Sn2PdY [P4/nmm, no. 129] | r2SCAN | EFG Vzz (Y) 0.54 ×10²¹ V/m² | yttrium electric field gradient (EFG) asymmetry parameter 0.00 | EFG Vzz (Pd) -1.75 ×10²¹ V/m² | palladium electric field gradient (EFG) asymmetry parameter 0.00 | magnitude of the Pd quadrupole coupling constant 27.9 MHz | highest ν_NQR(Pd) 8.37 MHz
Ag4Mg5Tl [P4/mmm], +3% biaxial strain in the (001) plane | PBEsol | cell volume per atom 19.2 A^3/atom
SnCaO3 [Imma, no. 74] | r2SCAN | C44 72.1 GPa | C55 78.9 GPa | C66 66.4 GPa
Na2CsSbSeS3 [Cm, no. 8] | r2SCAN | volumetric mass density 3.195 g/cc | ⟨dNN⟩ 2.629 Å | a-axis length 8.973 Å | cell length b 10.35 Å | c 6.913 Å | angle between the a and c axes of the conventional cell 129.6 deg
Ni6AgAl [P4/mmm] | r2SCAN with spin–orbit coupling | magnetic hardness parameter √(K/(μ₀M_s²)) 1.83 | theoretical maximum energy product 25 kJ/m³ | spin magnetization 0.36 T
AlAs0.75P0.25/In0.125Al0.875As on In0.4375Al0.5625P(001) | HSE06 with spin–orbit coupling | conduction band discontinuity ΔEc (positive if higher in In0.125Al0.875As) 0.148 eV | valence band discontinuity ΔEv (positive if higher in AlAs0.75P0.25) -0.229 eV | computed Eg(AlAs0.75P0.25) 1.946 eV | computed Eg(In0.125Al0.875As) 1.864 eV
VMoW2Te8 [P3m1, no. 156] | r2SCANh | magnetic moment per atom 0.08 μ_B/atom
Rb2PdF3Cl [Amm2] | PBEsol (remark: doubtful) | hole eff. mass (directional harmonic avg.) 1.979 m_0
ZnIrNb [Cmcm, no. 63] | r2SCAN | shortest Zn–Zn distance 2.56 Å | nearest-neighbour bond length d(Nb–Ir) 2.63 Å
La2NiAg2 [C2/m] | r2SCAN | EFG Vzz (Ni) -7.52 ×10²¹ V/m² | nickel electric field gradient (EFG) asymmetry parameter 0.47 | magnitude of the Ni quadrupole coupling constant 29.4 MHz | highest ν_NQR(Ni) 15.3 MHz
AlZn2Ba2 [C2/m, no. 12] | r2SCAN | heat of formation -0.20 eV atom⁻¹
Ni2TiSi2 [I4/mmm, no. 139], neutral nickel vacancy, calculated in a cell of 25 atoms | BEEF-vdW | average DOS within approximately ±0.4 eV of the Fermi level 0.642 states/eV per atom
RhIr3LaCa [R-3m, no. 166] | BLYP | average DOS within approximately ±0.4 eV of the Fermi level 0.801 states/eV per atom
CuAu3 [I4/mmm, no. 139], +2.4% (100) biaxial strain | PET-OMAD-S (machine-learned potential) | wavenumber of the lowest-lying optical phonon at the Brillouin zone centre (negative if imaginary) 75.49 cm⁻¹
I4/mmm Li2CN2(101) on a P4/nmm SnO(001) substrate | r2SCAN+rVV10 with HSE06 band edges | valence band discontinuity ΔEv (positive if higher in Li2CN2) -1.10 eV | conduction band discontinuity ΔEc (positive if higher in Li2CN2) 3.58 eV
Sr0.25Ca0.75WO4 [I41/a], random alloy | r2SCAN | cell volume per atom 13.4 A^3/atom